Simulation summary

Task: estimate the r2SCAN+rVV10 with HSE06 band edges result for La on Hg's site in HgCdSeS in R3m (in the growth that favours it most).
Answer: defect formation energy at the valence band maximum (q = +1) 0.93 eV and defect formation energy at the valence band maximum (q = 0) 1.62 eV

Q: What does r2SCAN give for Mg5Au4Ga4 in I4/m?
A: The reflectance at 450 nm is 77 %, the reflectance at 550 nm is 79 %, the reflectance at 633 nm is 79 % and the reflectance at 650 nm is 79 %.

Task: estimate the PBEsol+DMFT result for Pd9Ni2Au in P4/mmm.
Answer: largest persistent d-electron local moment in the paramagnet 0.835 Bohr magnetons and maximum instantaneous local moment of a d shell 1.054 Bohr magnetons

Q: What does r2SCAN+rVV10 give for SrZn2Sb2 in P-3m1?
A: The Sr-projected ⟨ωph⟩ is 106 cm^-1, the Zn-projected ⟨ωph⟩ is 118 cm^-1 and the Sb-projected ⟨ωph⟩ is 115 cm^-1.

Q: What does LDA give for Hg2Zn4S3Se3 in P3m1 (-2% uniaxial strain parallel to [0001])?
A: The computed minimum direct band gap is 0.551 eV.

Task: estimate the r2SCAN result for SrY2Zn6 in P6/mmm.
Answer: computed energy gap 0.00 eV

Task: estimate the r2SCAN+rVV10 with HSE06 band edges result for the CaWO4(112)/BaNiF6(10-10) heterojunction.
Answer: VBO (film − the substrate) 2.18 eV and CBO (film − the substrate) 3.78 eV

Q: What does r2SCAN+U give for LiCeSnCl6 in P-31c?
A: The energy above the convex hull is 58 meV per atom and the crystallographic density Dx is 3.18 g/cm³.